DFT results

DFT-r2SCAN predicts that the lead niobium titanium oxide Pb$_3$Nb$_2$TiO$_9$ (space group P-3m1, trigonal) has a volume of the unit cell of 194.9 Å³ and a number of formula units Z of 1.
DFT-r2SCAN predicts that Th$_7$Ge$_2$S$_6$ (space group Fm-3m, cubic) has a volume of the unit cell (Z = 4) of 1584 Å³.
DFT-r2SCAN gives CoFe$_7$ intermetallic (space group Fm-3m, cubic) a volume of the unit cell (32 atoms) of 381.8 Å³.
DFT-r2SCAN predicts that the cadmium beryllium telluride CdBe$_4$Te$_5$ (space group I-4m2, tetragonal) has a volume of the unit cell of 497.6 Å³, a number of atoms in the cell of 20 and a volume per atom of 24.88 Å³.
DFT-r2SCAN predicts that Zr$_5$AlPb$_2$ intermetallic (space group I4/mcm, tetragonal) has a volume of the unit cell (Z = 4) of 715.2 Å³.
DFT-r2SCAN predicts that the tungsten bismuth oxide WBiO$_4$ (space group Pnc2, orthorhombic) has a volume of the unit cell of 175.4 Å³ and a number of atoms in the cell of 12.
r²SCAN+U predicts that the strontium lanthanum manganese oxide SrLa$_2$MnO$_6$ (space group P-1, triclinic) has a volume of the unit cell (40 atoms) of 543.2 Å³.
DFT-PBEsol gives Rh$_3$Ru$_5$ intermetallic (space group P2/m, monoclinic) a volume of the unit cell (8 atoms) of 107.4 Å³.
GFN1-xTB (tight binding) gives the nickel silicide NiSi$_2$ (space group I4/mmm, tetragonal) (remark: doubtful: it relaxed to a cell whose proportions differ from the given one's by over 8%) a volume of the unit cell of 91.63 Å³ and a number of atoms in the cell of 6.
DFT-PBEsol gives ordered CaS$_{0.5}$Se$_{0.5}$ (space group P4/mmm, tetragonal) a volume of the unit cell of 95.26 Å³, a number of atoms in the cell of 4 and a volume per atom of 23.81 Å³.
MACE-MPA-0 (machine-learned potential) gives the titanium niobium vanadium nitride Ti$_2$Nb$_2$VN$_5$ (space group R3m, rhombohedral) a volume of the unit cell (hexagonal axes) of 296.9 Å³ and a number of atoms in the cell of 30.
DFT-r2SCAN gives dehydrated K-natrolite (K$_2$Al$_2$Si$_3$O$_{10}$) a volume of the unit cell (Z = 8) of 1996 Å³ and a volume per atom of 14.68 Å³.
MACE-MPA-0 (machine-learned potential) predicts that Pt$_6$Mn$_5$Ru intermetallic (space group C2/m, monoclinic) (remark: not the ground state) has a volume of the unit cell of 358.5 Å³ and a number of formula units Z of 2.
MS2 predicts that Be$_3$Al$_2$Si$_6$O$_{18}$ beryl has a volume of the unit cell (58 atoms) of 676.3 Å³.
PBE+D4 predicts that AgSb2 (space group P21/c) has a volume of the unit cell (Z = 4) of 353.2 Å³ and a volume per atom of 29.44 Å³.
DFT-r2SCAN gives TiNbRu$_2$ intermetallic (space group P4/mmm, tetragonal) a volume of the unit cell of 60.16 Å³ and a number of formula units Z of 1.
DFT-HSE06 gives Sr$_2$Bi$_2$O$_2$S$_3$ (space group C2/m, monoclinic) a volume of the unit cell of 411.7 Å³, a number of atoms in the cell of 18 and a volume per atom of 22.87 Å³.
DFT-r2SCAN gives YPd$_4$In$_3$ intermetallic (space group P4/mmm, tetragonal) a volume of the unit cell of 147.1 Å³ and a number of atoms in the cell of 8.
PBE+U gives CaMn$_2$B$_2$O$_7$ (space group R32, rhombohedral) a volume of the unit cell (hexagonal axes) of 538.2 Å³ and a number of formula units Z of 3.
GFN1-xTB (tight binding) predicts that CSi$_4$ (space group Imma, orthorhombic) has a volume of the unit cell of 341.9 Å³, a number of atoms in the cell of 20 and a volume per atom of 17.09 Å³.
PET-OMAD-S (machine-learned potential) gives Cs$_2$SnCl$_3$I$_3$ (space group Fmm2, orthorhombic) a volume of the unit cell of 1361 Å³, a number of atoms in the cell of 36 and a volume per atom of 37.81 Å³.
DFT-PBEsol gives C40 CrSi$_2$ (space group P6$_2$22, hexagonal) a volume of the unit cell (Z = 3) of 104.4 Å³.
MACE-MPA-0 (machine-learned potential) predicts that FePt$_4$Ni$_4$ intermetallic (space group I4/mmm, tetragonal) has a volume of the unit cell (18 atoms) of 239.5 Å³.
r²SCAN+rVV10 gives AgNb$_2$PS$_{10}$ (space group C2/c, monoclinic) a volume of the unit cell of 2407 Å³ and a number of atoms in the cell of 112.